Computed values

crystal  symmetry  system  functional  remark  result
tetragonal Fe₂PtNi (100) surface  I4/mmm, No. 139  slab thickness = 7.3 Å  LDA  -  electronic density of states near the Fermi level (within about 0.2 eV) 1.169 states/eV per atom; spin polarisation near the Fermi level -58.32 %; largest atomic spin magnetic moment 2.952 μB
tetragonal BaSr₂Cu  P4mm, No. 99  -  PBEsol  -  electronic density of states near the Fermi level (within about 0.2 eV) 0.969 states/eV per atom; shear modulus (VRH average) 10.37 GPa; isotropic Young's modulus in the Voigt–Reuss–Hill (VRH) scheme 25.88 GPa; C11 41.52 GPa; C12 3.41 GPa; C13 9.23 GPa
tetragonal Y₃Ru₂In  P4/mmm, No. 123  -1% isotropic strain within the (110) plane  PBEsol  -  electronic density of states near the Fermi level (within about 0.2 eV) 0.532 states/eV per atom; energy relative to the unstrained structure 1.814 meV/atom; average in-plane normal stress (+ tensile, − compressive) -1.427 GPa
AuAg  P21/m  -  BLYP  -  electronic density of states near the Fermi level (within about 0.2 eV) 0.251 states/eV per atom
La2Zn5Al3  P-4m2  at 3 GPa  r2SCAN  doubtful  electronic density of states near the Fermi level (within about 0.2 eV) 0.362 states/eV per atom
ZrAuGe2  P4/nmm  on the lattice of ZrCuGe2  HSE06  doubtful: the k-mesh, or the interpolation on it, may be too coarse  electronic density of states near the Fermi level (within about 0.2 eV) 0.385 states/eV per atom
orthorhombic ZnSn₄ (110) surface  Ccce, No. 68  slab thickness = 11.3 Å  PBEsol  -  electronic density of states near the Fermi level (within about 0.2 eV) 0.381 states/eV per atom
NiPt5Fe2  I4/mmm  -  r2SCAN  -  electronic density of states near the Fermi level (within about 0.2 eV) 0.642 states/eV per atom; spin polarisation near the Fermi level -39.19 %; largest atomic spin magnetic moment 3.538 μB
hexagonal Ga₂Sb  P6₃/mmc, No. 194  +2.4% strain applied along the [0001] axis  HSE06  -  electronic density of states near the Fermi level (within about 0.2 eV) 0.310 states/eV per atom; uniaxial stress σ (positive in tension) 2.302 GPa